formula	theory	remark	barrier height ΦBn [eV]	barrier height ΦBp [eV]
VNi₂Ga–InGaP₂ (001) interface	r2SCAN with HSE06 band edges	this method failed its lab check	0.54	1.20